Simulation summary

crystal; symmetry; functional; result
RbYP2O7; P21/c; DFT-r2SCAN; unit-cell volume (Z = 4) 711.9 Å³
NaCdAuTe2; Pccm; r2SCAN+rVV10; conventional cell volume (Z = 2) 296.5 Å³
Tl4CdI6; P4/mnc; DFT-r2SCAN; "unit-cell volume 848.5 Å³; number of formula units Z 2"
ZrPtSe3Te; Cm; rev-vdW-DF2; unit cell volume (12 atoms) 294.7 Å³
KPb2C2O6F; P63/mmc; r2SCAN+rVV10; "cell volume 331.1 Å³; number of atoms in the cell 24"
HfNbGe2O8; P422; DFT-PBEsol; "unit cell volume 119.5 Å³; number of atoms in the cell 12"
RbNaZn2P2; P4mm; optB88-vdW; "volume of the conventional unit cell 136.9 Å³; number of atoms in the cell 6"
In4AlP3SbAs; P1; DFT-HSE06; "conventional cell volume 266.9 Å³; number of atoms in the cell 10"
HBr phase III; Cmc21; rev-vdW-DF2; "cell volume 178.1 Å³; number of formula units Z 4; volume per atom 22.27 Å³"
NiH; Pm-3m; DFT-PBE; cell volume V (6 atoms) 43.98 Å³
GaAlNP; P3m1; DFT-PBE; "cell volume 61.82 Å³; number of atoms in the cell 4"
Sc5CSe4; I4/m; DFT-r2SCAN; "unit cell volume 381.4 Å³; number of atoms in the cell 20; volume per atom 19.07 Å³"
CaLa2Zn3; P4/mmm; r2SCAN+SOC; "unit-cell volume 155.5 Å³; number of formula units Z 1"
Mg4Zn3O7; R3m; DFT-PBEsol; cell volume (hexagonal axes, 42 atoms) 399.7 Å³
Li2CePmSe4; P2/m; DFT-r2SCAN; volume of the conventional unit cell (Z = 1) 200.2 Å³
Sr2Mg4Pt2SnPb; Amm2; HSE03; unit-cell volume (20 atoms) 505.6 Å³
Na5Hf2F13; C2/m; DFT-r2SCAN; "unit-cell volume (Z = 2) 524.4 Å³; volume per atom 13.11 Å³"
TcOCl2; Immm; r2SCAN+rVV10; "volume of the unit cell 148.0 Å³; number of atoms in the cell 8"
KGa4; I4/mmm; DFT-r2SCAN; unit-cell volume (10 atoms) 213.7 Å³
ThZnAsN; P4/nmm; HSE06+D3; "volume of the unit cell (Z = 2) 143.2 Å³; volume per atom 17.90 Å³"
InSiS3; P-31m; BEEF-vdW; "volume of the conventional unit cell 238.8 Å³; number of formula units Z 2"
beta-Ga2O3; C2/m; DFT-r2SCAN; cell volume V (20 atoms) 210.0 Å³
SrTe2Br; Cmcm; r2SCAN+rVV10; "unit cell volume 504.3 Å³; number of atoms in the cell 16; volume per atom 31.52 Å³"
WReS2Se2; P3m1; PBE+D3(BJ); "volume of the conventional unit cell 221.4 Å³; number of formula units Z 2"